monoclinic ZnInF5 [C2/c]
functional: DFT (r2SCAN)
me*: 0.47 m0

Na2Se2 [P63/mmc]
functional: r2SCAN+rVV10
B/G: 1.88
longitudinal sound velocity: 3.64 km s⁻¹
transverse sound velocity: 2.03 km s⁻¹
average sound speed v_avg: 2.26 km s⁻¹
θ_Debye: 231 K
minimum lattice thermal conductivity: 0.50 W/m·K

triclinic Y5Co2O12 [P1]
functional: r2SCAN+U
rms vibrational amplitude of Y in the a direction at 298 K: 0.062 Å
r.m.s. amplitude of vibration of yttrium parallel to the b axis at 298 K: 0.060 Å
rms displacement of Y along c at 298 K: 0.063 Å
rms vibrational amplitude of Co in the a direction at 298 K: 0.053 Å
r.m.s. amplitude of vibration of cobalt parallel to the b axis at 298 K: 0.054 Å
rms displacement of Co along c at 298 K: 0.057 Å

shandite-type Ni3In2S2
functional: DFT (r2SCAN)
electron–phonon mass-enhancement parameter λ: 0.25
relative contribution of the three lowest phonon branches to λ: 20 %
superconducting critical temperature Tc: 0.00 K
superconducting critical temperature Tc (anisotropic calculation): 0.00 K
phonon-enhanced Sommerfeld coefficient: 8.2 mJ/(K² mol of formula units)
Fermi-level density of states g(EF) summed over spin: 0.40 per eV per atom

rhombohedral Ag4Mn3O8 [R32]
functional: r2SCAN+U
total magnetic moment per atom: 0.60 μ_B/atom

tetragonal TaFe4P2 (201) [P4_2/mnm]
functional: DFT (r2SCAN)
work function: 4.43 eV

tetragonal Sc5Pd4In [P4/mmm]
functional: DFT (r2SCAN)
remark: metallic, and in good metals electrons carry most of the heat
B/G: 2.73
longitudinal sound velocity: 4.84 km s⁻¹
transverse sound velocity: 2.40 km s⁻¹
average sound speed v_avg: 2.70 km s⁻¹
θ_Debye: 302 K
minimum lattice thermal conductivity: 0.76 W/m·K

P6322 BaAl2O4(10-10) on Fd-3m Si(111), fit 2
functional: r2SCAN+rVV10 with HSE06 band edges
valence band discontinuity ΔEv (positive if higher in BaAl2O4): -2.42 eV
conduction band discontinuity ΔEc (positive if higher in BaAl2O4): 2.10 eV

tetragonal indium(III) telluride (In2Te3) [I4_1md], Sb substituting for Te, 8b site (0, 0.24, 0.23), under growth conditions most favorable to the defect
functional: r2SCAN+rVV10 with HSE06 band edges
formation energy (charge +1, Fermi level at VBM): 1.20 eV
formation energy (charge 0, Fermi level at VBM): 1.57 eV
formation energy (charge -1, Fermi level at VBM): 2.15 eV

orthorhombic MnFeP [Pnma]
functional: r2SCAN with spin–orbit coupling
spin-only saturation magnetization μ₀M_s: 1.34 T

BaSmFe2O5 [P4/mmm]
functional: r2SCAN+U
largest sphere-integrated spin magnetic moment (4f moments omitted): 3.69 Bohr magnetons

Y2ZrRu2Ag2 [I4/mmm]
functional: DFT (r2SCAN)
ΔEf: -0.42 eV atom⁻¹